First-principles data

Calculations on AlSiPN4 in P21/m with DD-r2SCANH yield a difference between the lowest direct and fundamental band gaps (E_dir − E_g) in DD-r2SCANH of 0.45 eV.

Calculations on the scandium aluminum oxide Sc4Al4O11 in P1 with DD-r2SCANH yield a difference between the lowest direct and fundamental band gaps (E_dir − E_g) in DD-r2SCANH of 0.12 eV.